Calculated properties

- ZrWGeSi3 in No. 38: DFT-PBEsol unit cell volume 180.7 Å³, number of formula units Z 2
- Ti4O5 in No. 87: DFT (LDA) unit cell volume (18 atoms) 171.9 Å³, volume per atom 9.551 Å³
- FeCuMn4O8 in No. 216: CHGNet 0.3.0 (machine-learned potential) (remark: not the ground state) unit cell volume (Z = 4) 628.2 Å³, volume per atom 11.22 Å³
- Hg2Hf7O16 in R-3: DFT-r2SCAN unit cell volume (hexagonal axes, Z = 3) 928.5 Å³
- C16H14ClNO3S in No. 1: r²SCAN+rVV10 unit cell volume (Z = 1) 355.7 Å³
- ordered Zr0.5Ti0.5O2 in No. 119: DFT-PBE unit cell volume 158.2 Å³, number of atoms in the cell 12, volume per atom 13.19 Å³
- Ti4CN3 in No. 65: AM05 unit cell volume 150.7 Å³, number of atoms in the cell 16
- CaPdSb in No. 62: r²SCAN+rVV10 unit cell volume (Z = 4) 267.8 Å³
- KRbNa2S2 in No. 99: DFT-PBEsol unit cell volume (6 atoms) 157.7 Å³
- InAlTe3 in No. 9: r²SCAN+rVV10 unit cell volume 683.0 Å³, number of atoms in the cell 20
- Ba2OHI in No. 12: DFT-r2SCAN unit cell volume 576.7 Å³, number of atoms in the cell 20
- CO2 in No. 5: DFT (LDA) unit cell volume (24 atoms) 215.7 Å³
- In3GaPSb2As in No. 25: DFT-PBEsol unit cell volume 232.8 Å³, number of atoms in the cell 8, volume per atom 29.09 Å³
- Ca5Co2Nb4O18 in Pc: r²SCAN+U unit cell volume 674.5 Å³, number of atoms in the cell 58, volume per atom 11.63 Å³
- Mn3P in I-4: DFT-r2SCAN unit cell volume 419.5 Å³, number of formula units Z 8
- In3NAs2 in No. 156: PET-OMat-S (machine-learned potential) unit cell volume 297.8 Å³, number of atoms in the cell 12, volume per atom 24.82 Å³